Calculated properties

With DFT-LDA, we obtain for As4 Br4 S3 Se1 (Cm) a cell volume of 577.5 Å³ and a number of atoms in the cell of 24.
Calculations on MgCu2-type SrAl2 with RPBE yield a cell volume of 576.5 Å³ and a number of atoms in the cell of 24.
With PET-OMAD-S (machine-learned potential), we obtain for Cl4 In1 K2 Rb1 (P2/m) a cell volume (8 atoms) of 253.0 Å³.
Calculations on Al4 Ga1 In1 P2 Sb4 (Cm) with DFT-LDA yield a cell volume of 624.4 Å³, a number of formula units Z of 2 and a volume per atom of 26.02 Å³.
Calculations on Ag3CuS2 (P1) with DFT (r2SCAN) yield a cell volume (6 atoms) of 125.4 Å³ and a volume per atom of 20.90 Å³.
Calculations on Y3Si (Cmcm) with DFT (r2SCAN) yield a cell volume (Z = 4) of 452.8 Å³.
Calculations on As3 Ga2 In1 (Imm2) with DFT-LDA yield a cell volume (12 atoms) of 286.2 Å³.
With PET-OMat-S (machine-learned potential), we obtain for C1 N1 Sn2 Zr4 (P-3m1) a cell volume (Z = 1) of 142.6 Å³.
Calculations on As2 Co2 O7 (Cm) with r2SCAN+U yield a cell volume (22 atoms) of 261.4 Å³ and a volume per atom of 11.88 Å³.
Calculations on Ba4 Mn3 Mo1 O12 (R3m) with r2SCAN+U yield a cell volume (hexagonal axes, 60 atoms) of 824.4 Å³.
With hybrid DFT (HSE06), we obtain for Ag1 In1 Mg2 Se4 (I-42m) a cell volume of 436.7 Å³ and a number of formula units Z of 2.
With r2SCAN+U+rVV10, we obtain for Rb2NaMnI6 (R-3m) a cell volume (hexagonal axes) of 2401 Å³, a number of atoms in the cell of 60 and a volume per atom of 40.01 Å³.
Calculations on Cs2ZnGe3S8 (P21/c) with revPBE (remark: it relaxed far from the starting structure) yield a cell volume of 1900 Å³ and a number of formula units Z of 4.
With PET-MAD-S 1.6 (machine-learned potential), we obtain for Ca1 F1 Pt1 (R-3m) a cell volume (hexagonal axes) of 342.5 Å³ and a number of atoms in the cell of 18.
With SevenNet-0 (machine-learned potential), we obtain for ZnTiPt6 (P4/mmm) a cell volume of 123.0 Å³, a number of formula units Z of 1 and a volume per atom of 15.38 Å³.
Calculations on Cs2 La1 O6 Re1 (Fm-3m) with DFT (PBE) yield a cell volume (Z = 4) of 672.8 Å³.
With SevenNet-0 (machine-learned potential), we obtain for Fe2 Ga1 Ni2 (R-3m) a cell volume (hexagonal axes, Z = 3) of 175.6 Å³.
Calculations on Nb2 Ta1 W4 (Fmm2) with DFT (PBE) yield a cell volume (Z = 4) of 472.8 Å³ and a volume per atom of 16.89 Å³.
Calculations on C12H12CoN8O2 (P21/c) with r2SCAN+rVV10 yield a cell volume (70 atoms) of 645.4 Å³.
With r2SCAN+rVV10, we obtain for Mg1 Sn2 Te3 (P-3m1) a cell volume of 180.2 Å³ and a number of atoms in the cell of 6.
With DFT (r2SCAN), we obtain for Ag8Hg4Ge3VO16 (Cm) a cell volume of 977.9 Å³ and a number of atoms in the cell of 64.
Calculations on Ge1 Mo1 Ti1 (R3m) with SevenNet-0 (machine-learned potential) yield a cell volume (hexagonal axes, Z = 3) of 161.8 Å³ and a volume per atom of 17.98 Å³.
Calculations on La2Zn3In5 (C2) with MACE-MPA-0 (machine-learned potential) yield a cell volume (Z = 2) of 492.4 Å³.
With DFT (PBEsol), we obtain for Lu4SnSiS2 (I-4m2) a cell volume (16 atoms) of 350.3 Å³ and a volume per atom of 21.89 Å³.
Calculations on PdReSe2Te2 (Pm) with r2SCAN+rVV10 yield a cell volume (6 atoms) of 136.7 Å³.
Calculations on Co2 La2 Pb1 Si1 (P4mm) with hybrid DFT (HSE06) yield a cell volume of 143.6 Å³ and a number of atoms in the cell of 6.
Calculations on Fr4AuBr3 (Cmmm) with PET-MAD-S 1.6+D3(BJ) (machine-learned potential) (remark: doubtful: it relaxed to a cell whose proportions differ from the given one's by over 8%) yield a cell volume (Z = 2) of 767.7 Å³.
Calculations on Am1 C1 Na1 O5 (P63/mmc) with DFT (r2SCAN) yield a cell volume (Z = 2) of 205.0 Å³.
With MACE-MPA-0 (machine-learned potential), we obtain for Al1 In1 N4 Sc2 (R3m) a cell volume (hexagonal axes) of 267.8 Å³ and a number of formula units Z of 3.
Calculations on TbAg2Si2 (I4/mmm) with SevenNet-0 (machine-learned potential) yield a cell volume (10 atoms) of 187.7 Å³.
Calculations on Ge8 Ir1 Pd21 Te6 (Cm) with DFT (r2SCAN) yield a cell volume of 1262 Å³ and a number of atoms in the cell of 72.
Calculations on Mo1 Si6 Zr2 (C222) with vdW-DF2 yield a cell volume (Z = 2) of 300.1 Å³.